First-principles data

orthorhombic Sb2Se3 (Pnma), (001) surface, ending in Se over Sb
functional: r²SCAN+rVV10
E_surf: 0.19 J m⁻²

ordered GeTe0.4S1.6 (100) (I-4)
functional: DFT (r2SCAN)
E_surf: 0.36 J m⁻²

HfNiBi (110) (F-43m), spin-restricted
functional: DFT (r2SCAN)
E_surf: 0.84 J m⁻²

Y11AgNb3ReO28 (12-2) (P1)
functional: DFT (r2SCAN)
E_surf: 0.86 J m⁻²

NiAs-type CrTe (10-12) (P6_3/mmc), top layer Te, then 2 Cr
functional: DFT (r2SCAN)
E_surf: 0.45 J m⁻²

BaSrTi2O6 (P4/mmm), (110) surface
functional: r²SCAN+U
E_surf: 1.27 J m⁻²

Ti3InS6 (R-3), (11-20) surface, 8.7 Å film
functional: hybrid DFT (HSE06)
remark: doubtful: it includes the strain energy of another functional's geometry
E_surf: 0.36 J m⁻²

CdIn2SnAs4 (I-42m), (001) surface, ending in half a plane of In over 2 As
functional: r²SCAN+rVV10
E_surf: 0.84 J m⁻²

CuZn2GaTe4 (001) (I-42m)
functional: DFT (r2SCAN)
E_surf: 0.46 J m⁻²

SnV2O6 (10-11) (P-31m)
functional: DFT (r2SCAN)
E_surf: 0.92 J m⁻²

ordered In0.5Al0.5Sb (101) (I-42d), top layer half a layer of Sb, then In
functional: r²SCAN+rVV10
E_surf: 0.76 J m⁻²

V5O4 (20-3) (C2/m)
functional: DFT (r2SCAN)
E_surf: 1.57 J m⁻²

Al2Te4O11 (10-2) (P2_1/c)
functional: DFT (r2SCAN)
E_surf: 0.55 J m⁻²

YTi3N4 (100) (Pm-3m)
functional: r²SCAN+rVV10
E_surf: 1.14 J m⁻²

Ba2ZnO3 (111) (Pnma)
functional: DFT (r2SCAN)
E_surf: 0.68 J m⁻²

WC-type HfS (20-21) (P-6m2)
functional: r²SCAN+rVV10
E_surf: 2.14 J m⁻²

LaNi2Sn2 (P4/nmm), (100) surface, ending in LaNi2Sn2 over LaNi2Sn2
functional: DFT (r2SCAN)
E_surf: 1.13 J m⁻²

NiPd3S (R-3c), (11-23) surface, no spin
functional: DFT (r2SCAN)
E_surf: 1.15 J m⁻²

Pb2Sn2S3Se (10-10) (R-3m), 3.6 Å thick film
functional: DFT (LDA)
remark: doubtful: it includes the strain energy of another functional's geometry
E_surf: 0.55 J m⁻²

SrMg2Rh (R3m), (11-20) surface, 6.9 Å film
functional: HISS
remark: doubtful: it includes the strain energy of another functional's geometry
E_surf: 0.75 J m⁻²

HfPdGa2 (010) (Pnma)
functional: DFT (r2SCAN)
E_surf: 1.66 J m⁻²

TiPt3 (100) (I4/mmm), 9.7 Å thick film
functional: HISS
remark: doubtful: it includes the strain energy of another functional's geometry
E_surf: 2.61 J m⁻²

L21 Ni2MnGe (110), top layer Ni2MnGe, then Ni2MnGe
functional: DFT (r2SCAN)
E_surf: 1.38 J m⁻²

Ti5Mn4Cu (110) (P4/mmm), 8.4 Å thick film
functional: WC
remark: doubtful: it includes the strain energy of another functional's geometry
E_surf: 2.80 J m⁻²

Ba2AgO3 (001) (Immm)
functional: DFT (r2SCAN)
E_surf: 0.55 J m⁻²

HfTi5Cr6Ge6 (231) (Amm2)
functional: DFT (r2SCAN)
E_surf: 1.82 J m⁻²

Mg2CoH5 (P4/nmm), (100) surface, no spin
functional: DFT (r2SCAN)
E_surf: 0.88 J m⁻²

BaSb2Te4 (111) (Pnma)
functional: r²SCAN+rVV10
E_surf: 0.42 J m⁻²

NiAs-type FeSb (11-22)
functional: DFT (r2SCAN)
E_surf: 0.65 J m⁻²

half-Heusler LiMgSb (110) (F-43m)
functional: DFT (r2SCAN)
E_surf: 0.56 J m⁻²

spinel MgCr2S4 (310)
functional: r²SCAN+rVV10
E_surf: 1.14 J m⁻²

W2AlC (10-10) (P6_3/mmc)
functional: DFT (r2SCAN)
E_surf: 1.77 J m⁻²